DFT results

According to DFT (r2SCAN), hexagonal CuErGe in P63mc (remark: metallic, and in good metals electrons carry most of the heat) has a Pugh ratio (K/G) of 1.58, a speed of longitudinal sound waves of 4.47 km/s, a transverse speed of sound of 2.62 km/s, a Debye-averaged speed of sound of 2.91 km/s, a T_Debye of 329 K and a lower limit of lattice thermal conductivity of 0.78 W m-1 K-1. At the DFT (r2SCAN) level, tetragonal Au6CrIn in P4/mmm (remark: metallic, and in good metals electrons carry most of the heat) shows a Pugh ratio (K/G) of 5.83, a speed of longitudinal sound waves of 3.19 km/s, a transverse speed of sound of 1.19 km/s, a Debye-averaged speed of sound of 1.35 km/s, a T_Debye of 155 K and a lower limit of lattice thermal conductivity of 0.46 W m-1 K-1. According to DFT (r2SCAN), tetragonal NdNi2Si2 in I4/mmm (remark: metallic, and in good metals electrons carry most of the heat) has a Pugh ratio (K/G) of 1.81, a speed of longitudinal sound waves of 5.92 km/s, a transverse speed of sound of 3.34 km/s, a Debye-averaged speed of sound of 3.71 km/s, a T_Debye of 442 K and a lower limit of lattice thermal conductivity of 1.1 W m-1 K-1. According to DFT (r2SCAN), Mn2Fe2Ni2GaAl in P-4m2 (remark: metallic, and in good metals electrons carry most of the heat) has a Pugh ratio (K/G) of 1.89, a speed of longitudinal sound waves of 5.88 km/s, a transverse speed of sound of 3.28 km/s, a Debye-averaged speed of sound of 3.65 km/s, a T_Debye of 475 K and a lower limit of lattice thermal conductivity of 1.3 W m-1 K-1. At the DFT (r2SCAN) level, monoclinic AgAl4Ga in P21/m (remark: metallic, and in good metals electrons carry most of the heat) shows a Pugh ratio (K/G) of 3.12, a speed of longitudinal sound waves of 5.14 km/s, a transverse speed of sound of 2.43 km/s, a Debye-averaged speed of sound of 2.74 km/s, a T_Debye of 321 K and a lower limit of lattice thermal conductivity of 0.86 W m-1 K-1. According to DFT (r2SCAN), Mn3FePt12 in P4/mmm (remark: metallic, and in good metals electrons carry most of the heat) has a Pugh ratio (K/G) of 2.50, a speed of longitudinal sound waves of 4.47 km/s, a transverse speed of sound of 2.28 km/s, a Debye-averaged speed of sound of 2.56 km/s, a T_Debye of 309 K and a lower limit of lattice thermal conductivity of 0.83 W m-1 K-1. At the DFT (r2SCAN) level, Cu2ZrS3 in C2/m shows a Pugh ratio (K/G) of 2.44, a speed of longitudinal sound waves of 4.35 km/s, a transverse speed of sound of 2.24 km/s, a Debye-averaged speed of sound of 2.51 km/s, a T_Debye of 281 K and a lower limit of lattice thermal conductivity of 0.69 W m-1 K-1. At the DFT (r2SCAN) level, orthorhombic RhScY2 in Imm2 (remark: metallic, and in good metals electrons carry most of the heat) shows a Pugh ratio (K/G) of 1.80, a speed of longitudinal sound waves of 4.41 km/s, a transverse speed of sound of 2.49 km/s, a Debye-averaged speed of sound of 2.77 km/s, a T_Debye of 284 K and a lower limit of lattice thermal conductivity of 0.62 W m-1 K-1.